First-principles data

ordered FeTe0.5Se0.5S (Pm); PBEsol; unit cell volume 95.39 Å³; number of atoms in the cell 6; volume per atom 15.90 Å³
Cu3PO4 (Pmn2_1); r2SCAN+U+rVV10; unit cell volume (16 atoms) 174.1 Å³
C2HgN2Se2 (C2/m); rev-vdW-DF2; unit cell volume (Z = 2) 304.7 Å³
Sc3GaN4 (Pmmm); PET-MAD-S 1.6 (machine-learned potential); unit cell volume (8 atoms) 87.06 Å³